| Compound | Space group | Method | Result |
|---|---|---|---|
| RbCdIrBr6 | P312 | TM | unit cell volume 305.7 Å³; number of atoms in the cell 9 |
| Tl$_{4}$HfS$_{4}$ | P$\bar{1}$, triclinic | r²SCAN+rVV10 | unit cell volume (45 atoms) 1178 Å³ |
| BaSrHfZrO$_{6}$ | F$\bar{4}$3m, cubic | DFT-PBEsol | unit cell volume 569.6 Å³; number of formula units Z 4 |
| SrCa$_{2}$SiCl$_{2}$ | Immm, orthorhombic | rVV10 | unit cell volume 334.0 Å³; number of formula units Z 2 |